Formula & Symmetry & Method & Result \\
\hline
antifluorite lithium telluride & - & r2SCAN & unit cell volume 276.6 Å³; number of atoms in the cell 12 \\
AlBP2 & Pmc21 & r2SCAN & unit cell volume 126.4 Å³; number of formula units Z 2; volume per atom 15.80 Å³ \\
BaRh2 & Fd-3m & PBEsol & unit cell volume 467.5 Å³; number of atoms in the cell 24 \\
hexagonal LuPtSn & P$\bar{6}$2m, hexagonal & PBE & unit cell volume 191.5 Å³; number of formula units Z 3 \\
La3Ni5Zn4 & Cm & r2SCAN & unit cell volume 401.3 Å³; number of atoms in the cell 24 \\
tetragonal Cs$_2$Ge$_2$Cl$_3$Br$_3$ & P4mm, tetragonal & PBEsol & unit cell volume 314.6 Å³; number of atoms in the cell 10 \\
α-lithium aluminate & - & PBEsol & unit cell volume (hexagonal axes, 12 atoms) 96.56 Å³ \\
orthorhombic LiGeN$_2$ & Pna2$_1$, orthorhombic & r2SCAN & unit cell volume 186.1 Å³; number of atoms in the cell 16 \\
trigonal In$_2$GaP$_3$ & P3m1, trigonal & GFN1-xTB (tight binding) & unit cell volume 149.2 Å³; number of atoms in the cell 6 \\
Zr4C2NO & R-3m & SevenNet-l3i5 (machine-learned potential) & unit cell volume (hexagonal axes, 24 atoms) 309.4 Å³ \\
NaCu3O2 & P2 & N12 & unit cell volume 173.1 Å³; number of atoms in the cell 12 \\
Ni3Fe6TeO15 & R32 & r2SCAN+U & unit cell volume (hexagonal axes) 1540 Å³; number of atoms in the cell 150; volume per atom 10.27 Å³ \\
MgRuCoSi & F-43m & PBEsol & unit cell volume 195.1 Å³; number of formula units Z 4 \\
orthorhombic CuInSnO$_4$ & Pmc2$_1$, orthorhombic & SevenNet-l3i5 (machine-learned potential) & unit cell volume (14 atoms) 183.8 Å³; volume per atom 13.13 Å³ \\
monoclinic Zr$_3$Si$_3$N$_8$ & Pm, monoclinic & LDA & unit cell volume 185.0 Å³; number of formula units Z 1 \\
tetragonal La$_3$Ce$_4$Th$_4$ & I4/mmm, tetragonal & r2SCAN & unit cell volume (Z = 2) 681.3 Å³ \\